Compound; Space group; Case; Method; Remark; Result
F6 Pd1 Sn1; No. 163; -; r²SCAN; -; "mean Bader basin volume (Pd) 14.8 Å³; mean Bader basin volume (Sn) 9.3 Å³; mean Bader basin volume (F) 14.3 Å³"
Cu1 S2 Sr1 Te1 Y1; No. 63; mobile electrons; r²SCAN+SOC; The undoped crystal's own electrons and holes change the coefficient by 10 μV/K or more up to 10¹⁸ per cm³ at 900 K, and the second set's often at heavier doping and lower temperature too. Those values hang on the gap, and on giving electrons and holes the same relaxation time. r2SCAN usually makes a gap too narrow. HSE06 gives these bands a gap of 1.42 eV; "Seebeck coefficient at 300 K (doping 1e+18 per cm³) -487 μV/K; Seebeck coefficient at 300 K (doping 1e+19 per cm³) -291 μV/K; Seebeck coefficient at 300 K (doping 1e+20 per cm³) -115 μV/K; Seebeck coefficient at 300 K (doping 1e+21 per cm³) -26 μV/K"
Cd1 N2 Si1; No. 122; under 10 GPa; r²SCAN; -; volume 11 Å³/atom
Co1 Pt1 Sn4; No. 123; -; r²SCAN; -; bulk modulus 106 GPa
Cs4 Ir1 O4; No. 12; -; HSEsol; -; calculated band gap 2.0 eV
Nb1 S2 Te2 Zr1; No. 8; -; rVV10; without LO-TO splitting; highest zone-center phonon frequency 314 cm-1
M-type LuTaO4; C2/c; at 600 K; r²SCAN; -; "lattice thermal conductivity (a) 3.6 W/(m K); lattice thermal conductivity (b) 2.4 W/(m K); lattice thermal conductivity (c) 3.5 W/(m K)"
Cu1 La1 Pd1 Sb2; No. 129; -; r²SCAN; -; volume 22 Å³/atom